DFT results

| Formula | Space group | Method | Remark | Result |
|---|---|---|---|---|
| tetragonal lithium yttrium telluride LiYTe2 | I41/amd | DFT-PBEsol | - | volume of the conventional unit cell (16 atoms) 442.9 Å³ |
| 2H-WSe2 | - | AM05 | it relaxed far from the starting structure | volume of the conventional unit cell (6 atoms) 189.8 Å³ |
| hexagonal YNi2Al3 intermetallic | P6/mmm | DFT (LDA) | - | volume of the conventional unit cell (18 atoms) 269.2 Å³ |
| trigonal SrTiP2O8 | P-3 | SevenNet-l3i5 (machine-learned potential) | - | volume of the conventional unit cell 159.0 Å³; number of formula units Z 1 |